Simulation summary

Calculations on GaAl<sub>4</sub>AsP<sub>4</sub> (I-4) with DFT (PBEsol) yield a cell volume V of 417.2 Å³ and a number of formula units Z of 2. Calculations on Ag3PO4 (C2/c) with r2SCAN meta-GGA yield a cell volume V (32 atoms) of 442.9 Å³. Calculations on Mg<sub>4</sub>SnTe<sub>4</sub>Se (Cm) with HSE06 hybrid DFT yield a cell volume V (Z = 2) of 678.5 Å³. Calculations on ZrNbCN (P21/m) with DFT (PBEsol) yield a cell volume V (8 atoms) of 91.85 Å³. With r2SCAN+D4, we obtain for tetradymite (Bi<sub>2</sub>Te<sub>2</sub>S) a cell volume V (hexagonal axes) of 483.9 Å³ and a number of atoms in the cell of 15. With HSE06 hybrid DFT, we obtain for RbBaNiO<sub>3</sub> (P2<sub>1</sub>/m) a cell volume V of 226.1 Å³ and a number of formula units Z of 2. With r2SCAN+U, we obtain for GaCrVF6 (R3) a cell volume V (hexagonal axes, Z = 3) of 379.9 Å³. Calculations on Hg<sub>5</sub>SSe<sub>4</sub> (I4/mmm) with SevenNet-l3i5 (machine-learned potential) yield a cell volume V of 481.2 Å³, a number of formula units Z of 2 and a volume per atom of 24.06 Å³. With r2SCAN+rVV10, we obtain for VNi<sub>3</sub> (Pmmn) a cell volume V of 86.09 Å³, a number of atoms in the cell of 8 and a volume per atom of 10.76 Å³. Calculations on TaMo<sub>3</sub>N<sub>4</sub> (P-3m1) with r2SCAN meta-GGA yield a cell volume V (Z = 1) of 81.35 Å³ and a volume per atom of 10.17 Å³. Calculations on BeTlSbCl<sub>6</sub> (P3) with rev-vdW-DF2 yield a cell volume V of 253.3 Å³ and a number of formula units Z of 1. Calculations on YScInGaN<sub>4</sub> (Pm) with r2SCAN+D3(BJ) yield a cell volume V of 117.6 Å³ and a number of atoms in the cell of 8. With SevenNet-l3i5+D3(BJ) (machine-learned potential), we obtain for 2H-copper aluminum dioxide a cell volume V of 79.71 Å³, a number of atoms in the cell of 8 and a volume per atom of 9.964 Å³. With r2SCAN meta-GGA, we obtain for rocksalt-derived Mg<sub>2</sub>NbN<sub>3</sub> (C2/m) a cell volume V (Z = 4) of 249.1 Å³. With DFT (PBEsol), we obtain for Ca<sub>2</sub>ZrTiO<sub>6</sub> (P4/mmm) a cell volume V (10 atoms) of 126.3 Å³. With BLYP, we obtain for MgTaAg<sub>6</sub> (P4/mmm) a cell volume V of 153.6 Å³ and a number of atoms in the cell of 8.